Computed values

tetragonal ordered Nb0.8Ta0.2C [I4/m]
functional: r²SCAN+SOC
volume of the conventional unit cell (20 atoms): 224.5 Å³

monoclinic As2LuNaO7 [C2]
functional: DFT-r2SCAN
volume of the conventional unit cell (22 atoms): 307.1 Å³

cubic indium niobate [F-43m]
functional: WC
volume of the conventional unit cell (Z = 4): 718.3 Å³
volume per atom: 29.93 Å³

epsilon-titanium monoxide
functional: DFT-PBEsol
volume of the conventional unit cell: 60.36 Å³
number of atoms in the cell: 6

Na3LiCl4 [Pm-3m]
functional: PBE+D3(BJ)
volume of the conventional unit cell: 163.9 Å³
number of formula units Z: 1

In3TiAl2Sb6 [Pmm2]
functional: DFT-HSE06
volume of the conventional unit cell (Z = 1): 391.8 Å³

skutterudite Ge3Rh2S3
functional: DFT-r2SCAN
volume of the conventional unit cell (hexagonal axes, 96 atoms): 1725 Å³

triclinic Zn2GaMg intermetallic [P-1]
functional: DFT-PBEsol
volume of the conventional unit cell (Z = 1): 65.59 Å³

rhombohedral Y4RuCu2Zn intermetallic [R-3m]
functional: MACE-MPA-0 (machine-learned potential)
volume of the conventional unit cell (hexagonal axes): 511.7 Å³
number of formula units Z: 3

orthorhombic AsLa2Si [Cmcm]
functional: r²SCAN+rVV10
volume of the conventional unit cell: 448.8 Å³
number of atoms in the cell: 16

Li4AsH [I41/a]
functional: DFT-PBE
volume of the conventional unit cell: 362.9 Å³
number of atoms in the cell: 24
volume per atom: 15.12 Å³

Nb7Pb [I4/mmm]
functional: DFT-PBEsol
volume of the conventional unit cell: 291.1 Å³
number of atoms in the cell: 16

TaHfWMo [P4mm]
functional: DFT-HSE06
volume of the conventional unit cell (Z = 1): 69.87 Å³
volume per atom: 17.47 Å³

CuHg2InSe4 [Cm]
functional: DFT-r2SCAN
volume of the conventional unit cell (16 atoms): 431.0 Å³

hexagonal niobium diphosphide [P6/mmm]
functional: DFT-PBEsol
volume of the conventional unit cell: 42.96 Å³
number of atoms in the cell: 3

orthorhombic sodium niobate [Amm2]
functional: DFT (LDA)
volume of the conventional unit cell (10 atoms): 121.1 Å³